{"compound": "BaAl2ZrO6", "space_group": "C2/c", "method": "PET-MAD, harmonic, on a structure that the potential relaxed and DFT didn't", "lowest Γ-point optical phonon frequency from a machine-learned potential (negative if imaginary) [1/cm]": 56, "highest Γ-point phonon frequency without LO-TO splitting (machine-learning potential) [1/cm]": 849, "lowest cell-doubling zone-boundary phonon frequency (MLIP, imaginary modes shown as negative) [1/cm]": 44, "wavenumber of the largest imaginary mode from a machine-learned force field (written as negative, 0 if absent) [1/cm]": 0, "highest phonon frequency from a machine-learned interatomic potential [1/cm]": 887, "MLIP-predicted mean phonon wavenumber [1/cm]": 394}